Computed values

According to r²SCAN+rVV10, NaBiSn2Te4 in C2/m has a volume of the unit cell of 514.2 Å³ and a number of formula units Z of 2. At the MACE-MPA-0 (machine-learned potential) level, ZnGeO₂ in Cmc2₁ shows a volume of the unit cell of 204.3 Å³ and a number of formula units Z of 4. According to HSE06+D3(BJ), MoSnS₂Se₂ in P6̄m2 has a volume of the unit cell (Z = 1) of 120.2 Å³ and a volume per atom of 20.03 Å³. According to r²SCAN+D4, Hf₂AsTe₂ in R3̄m has a volume of the unit cell (hexagonal axes, Z = 3) of 392.1 Å³ and a volume per atom of 26.14 Å³.